Calculated properties

LDA predicts that orthorhombic SrIn [Cmcm] (remark: doubtful: it includes the strain energy of another functional's geometry) has an energy relative to the R-3m structure of -107.1 meV/atom.